Within r2SCAN, TaCr3Ga2C2 (#156) is found to have an energy above hull (E_hull) of 49 meV/atom, a cohesive energy of the solid of 5.12 eV atom⁻¹, a DOS at the Fermi level of 0.24 per eV per atom, a γ_bare of 4.56 mJ/(mol K²), a density of 8.28 g cm⁻³ and a ΔEf with SOC of -0.207 eV atom⁻¹.

Y3Ag2Al (#123) was studied in r2SCAN, where its energy above hull (E_hull) equals 2 meV/atom, its cohesive energy of the solid equals 3.99 eV atom⁻¹, its DOS at the Fermi level equals 0.51 per eV per atom, its γ_bare equals 7.14 mJ/(mol K²) and its density equals 5.94 g cm⁻³.

CoMnCr2Se6 (#146) was studied in r2SCAN, where its energy above hull (E_hull) equals 93 meV/atom, its cohesive energy of the solid equals 3.65 eV atom⁻¹, its DOS at the Fermi level equals 0.32 per eV per atom, its γ_bare equals 7.5 mJ/(mol K²) and its density equals 5.92 g cm⁻³.

Ca6Pd5Cu (Immm) was studied in r2SCAN, where its energy above hull (E_hull) equals 48 meV/atom, its cohesive energy of the solid equals 3.64 eV atom⁻¹, its DOS at the Fermi level equals 0.26 per eV per atom, its γ_bare equals 7.4 mJ/(mol K²) and its density equals 5.36 g cm⁻³.